Simulation summary

beta-tellurium(VI) oxide by r2SCAN => unit-cell volume (hexagonal axes, 24 atoms) 277.0 Å³
Zr4SiC2P (P-6m2) by PET-OMAD-S (machine-learned potential) => cell volume V 124.5 Å³, number of atoms in the cell 8
parkerite-type Pd3Bi2Se2 by PET-OMAD-S (machine-learned potential) => unit cell volume (Z = 4) 595.0 Å³
Sn2Sb (I41/amd) by r2SCAN+rVV10 => cell volume 332.2 Å³, number of formula units Z 4
indium monoantimonide (InSb) by PBEsol => volume of the conventional unit cell (Z = 4) 277.4 Å³
Ba3Au4Sn4 (Immm) by r2SCAN => unit cell volume 649.7 Å³, number of formula units Z 2
ordered Zn2Sn0.5Ge0.5O4 (C2/m) by PBEsol => cell volume V (28 atoms) 310.2 Å³
cobalt digermanide (CoGe2) (Cmce) by RPBE => unit cell volume (24 atoms) 359.4 Å³
CsNaSe (P4/nmm) by LDA => volume of the conventional unit cell 185.7 Å³, number of formula units Z 2
Ni2In3Sn (Pn-3m) by HSE06 => unit cell volume (Z = 2) 234.3 Å³
La2ZnSi3 (P-6m2) by r2SCAN => volume of the conventional unit cell (6 atoms) 131.8 Å³, volume per atom 21.96 Å³
Cs2LiInCl6 (Fm-3m) by PBEsol => volume of the conventional unit cell 1068 Å³, number of formula units Z 4, volume per atom 26.70 Å³